{"formula": "chalcopyrite zinc silicon phosphide", "case": "at 600 K", "xc": "r²SCAN", "κph ∥ a [W/m·K]": 12, "lattice thermal conductivity along the b axis [W/m·K]": 12, "phonon thermal conductivity parallel to c [W/m·K]": 12}
{"formula": "lithium zinc germanate", "sg": "Pmn21, no. 31", "case": "at 300 K", "xc": "r²SCAN", "κph ∥ a [W/m·K]": 23, "lattice thermal conductivity along the b axis [W/m·K]": 11, "phonon thermal conductivity parallel to c [W/m·K]": 18}
{"formula": "TeSe2", "sg": "C2, no. 5", "case": "at 600 K", "xc": "r2SCAN+rVV10", "lattice heat conductivity [W/m·K]": 1.0, "lattice thermal conductivity without isotope scattering [W/m·K]": 1.0, "κ_lat (grain size 100 nm) [W/m·K]": 0.89, "thermal diffusivity due to phonons [mm²/s]": 0.72, "CV/V [MJ/(m³ K)]": 1.43, "heat-capacity-weighted relative anharmonic linewidth (% of phonon frequency)": 5.1}
{"formula": "calcium magnesium pyrophosphate", "sg": "P-1, no. 2", "case": "at 600 K", "xc": "r²SCAN", "κph ∥ a [W/m·K]": 1.6, "lattice thermal conductivity along the b axis [W/m·K]": 1.8, "phonon thermal conductivity parallel to c [W/m·K]": 1.5}
{"formula": "paradamite (Zn2(AsO4)(OH))", "case": "at 300 K", "xc": "r²SCAN", "κph ∥ a [W/m·K]": 3.2, "lattice thermal conductivity along the b axis [W/m·K]": 3.6, "phonon thermal conductivity parallel to c [W/m·K]": 2.6}
{"formula": "La2YScO6", "sg": "P21/c", "case": "at 600 K", "xc": "r²SCAN", "lattice heat conductivity [W/m·K]": 1.5, "lattice thermal conductivity without isotope scattering [W/m·K]": 1.5, "κ_lat (grain size 100 nm) [W/m·K]": 1.4, "thermal diffusivity due to phonons [mm²/s]": 0.56, "CV/V [MJ/(m³ K)]": 2.75, "heat-capacity-weighted relative anharmonic linewidth (% of phonon frequency)": 8.0}
{"formula": "LiGdP4O12", "sg": "C2/c", "case": "at 600 K", "xc": "r²SCAN", "κph ∥ a [W/m·K]": 1.8, "lattice thermal conductivity along the b axis [W/m·K]": 1.7, "phonon thermal conductivity parallel to c [W/m·K]": 1.6}
{"formula": "bismuth disulfide", "sg": "C2/m, no. 12", "case": "at 300 K", "xc": "r2SCAN+rVV10", "κph ∥ a [W/m·K]": 1.7, "lattice thermal conductivity along the b axis [W/m·K]": 4.0, "phonon thermal conductivity parallel to c [W/m·K]": 1.3}